* SnS (tin(II) sulfide) (P2<sub>1</sub>3), light: lamp, lifetime: 1, gap: HSE06, bands: semilocal: HSE06, with r2SCAN's spin-orbit correction calculated absorber band gap in the cell 2.07 eV; vs lab value: SnS (orthorhombic, Pnma): band gap 1.08 eV (single crystal, 300 K, indirect, optical absorption)